{"compound": "Ni15Ti4O24", "space_group": "P-3m1", "method": "r²SCAN+U", "Δa/a_0 in percent at a ΔV/V_0 of 1%": 0.33, "percentage change in lattice constant c for a volume change of 1%": 0.34}
{"compound": "NbVRe2", "space_group": "Fm-3m", "method": "r²SCAN", "average DOS within approximately ±0.2 eV of the Fermi level [states/eV per atom]": 0.338, "⟨v_F⟩ [10⁵ m/s]": 4.065, "Drude ħω_p (rms average over x, y and z) [eV]": 3.972, "ρ × λ (directional average) [10⁻¹⁶ Ω m²]": 19.59}
{"compound": "Zr4C2SbP", "space_group": "P-6m2", "method": "r²SCAN-L", "average DOS within approximately ±0.2 eV of the Fermi level [states/eV per atom]": 0.515}
{"compound": "ZrPdCuSn", "space_group": "F-43m", "method": "r²SCAN", "lowest optical-branch frequency at the BZ center (negative for an imaginary mode) [cm-1]": 107.4}